Simulation summary

We ran DFT (PBEsol) on Ge7Sn [Cm] and found that its volume of the conventional unit cell is 387.5 Å³ and its number of formula units Z is 2.
When YCoRuP2 [F222, #22] is calculated with r²SCAN+rVV10, the unit cell volume (20 atoms) is 288.0 Å³.
We ran DFT (r2SCAN) on Li2MnSiS4 [I-4, #82] and found that its unit cell volume (16 atoms) is 320.5 Å³.
We ran rigid-ion Morse (force field) on ZrSiO4 [I-4m2] (remark: doubtful: it relaxed to a cell whose proportions differ from the given one's by over 8%) and found that its cell volume (Z = 2) is 140.9 Å³.
When Ca2Pd2In [Immm, #71] is calculated with PET-OMAD-S (machine-learned potential), the volume of the unit cell is 223.4 Å³ and the number of formula units Z is 2.
When LiHg2InS4 [Pmn2_1, #31] is calculated with MACE-MPA-0 (machine-learned potential), the cell volume (Z = 2) is 403.2 Å³.
We ran DFT (r2SCAN) on ZrCrB2 [Amm2, #38] and found that its unit cell volume is 86.72 Å³, its number of formula units Z is 2 and its volume per atom is 10.84 Å³.
We ran r²SCAN+rVV10 on CsRb2Ag3Sb2 [R-3m, #166] and found that its cell volume V (hexagonal axes, Z = 3) is 806.9 Å³.
We ran r²SCAN+rVV10 on Cs4MnS4 [P4_2/nmc, #137] and found that its conventional cell volume is 635.8 Å³ and its number of atoms in the cell is 18.
We ran r²SCAN+rVV10 on Ag5AlS4 [P-42_1m, #113] and found that its volume of the conventional unit cell (Z = 2) is 404.8 Å³ and its volume per atom is 20.24 Å³.
We ran r²SCAN+rVV10 on Cs2SiTeS2 [C2/m, #12] and found that its conventional cell volume is 900.0 Å³ and its number of atoms in the cell is 24.
When Ba2Ti2O5S [Pmm2, #25] is calculated with DFT (PBE), the volume of the conventional unit cell (10 atoms) is 156.5 Å³ and the volume per atom is 15.65 Å³.
We ran SOGGA11 on V2Fe [P-3m1, #164] and found that its unit cell volume (3 atoms) is 38.80 Å³.
We ran DFT (r2SCAN) on simple cubic Bi [Pm-3m, #221] and found that its cell volume V (1 atom) is 34.34 Å³.
When BaCaS2 [P6_3/mmc, #194] is calculated with WC, the unit cell volume is 213.2 Å³, the number of formula units Z is 2 and the volume per atom is 26.65 Å³.
When Rb3YF6 [I4/mmm] is calculated with PBE+U, the volume of the unit cell is 474.4 Å³ and the number of atoms in the cell is 20.
When Hf2ZrNbN4 [Cmmm, #65] is calculated with DFT (r2SCAN), the unit-cell volume (16 atoms) is 183.8 Å³.
When η-AuSn4 [Ccce, #68] is calculated with DFT (r2SCAN), the unit cell volume is 510.1 Å³, the number of formula units Z is 4 and the volume per atom is 25.51 Å³.
When C15 NbCr2 is calculated with DFT (LDA), the volume of the unit cell is 315.6 Å³ and the number of formula units Z is 8.
When Te4O6ClF3 [P1] is calculated with HSE06+D3, the unit-cell volume is 234.6 Å³ and the number of atoms in the cell is 14.
When Na2AsBr5 [C2] is calculated with r²SCAN+rVV10, the cell volume V is 482.6 Å³ and the number of atoms in the cell is 16.
We ran HISS+SOC on MgBi2O6 [C2/m, #12] and found that its volume of the conventional unit cell is 237.9 Å³ and its number of atoms in the cell is 18.
We ran r²SCAN+U on LiCoSi2O6 [P1, #1] and found that its unit cell volume (20 atoms) is 200.8 Å³.
When Cs2AlBr5 [P4/mmm] is calculated with PBEsol+D3(BJ), the unit cell volume is 276.1 Å³ and the number of formula units Z is 1.